barium titanium arsenide (Ba₂TiAs₂) (Ibam) / r2SCAN+rVV10 / net moment 0.00 μB/formula unit
chromium hafnium oxide (CrHfO₅) (Pnnm) / r2SCAN+rVV10 / net moment 0.00 μB/formula unit
silver nickel fluoride (Ag₃NiF₆) (Fm-3m) / r2SCAN (remark: another spin order may be lower) / net moment 1.0 μB/formula unit
gold tungsten selenide (AuWSe₃) (C2/m) / r2SCAN+rVV10 / net moment 0.00 μB/formula unit
Hf-Fe compound Hf₄Fe (I4/m) / HISS (remark: another spin order may be lower) / net moment 0.68 μB/formula unit
chromium fluoride (CrF₂) (P4₂/mnm) / HSE06 / net moment 0.00 μB/formula unit
Fe-W-Al compound Fe₂WAl (Fm-3m) / r2SCAN / net moment 0.00 μB/formula unit
cesium potassium neptunium oxide (CsKNpO₄) (I4mm) / r2SCAN / net moment 0.00 μB/formula unit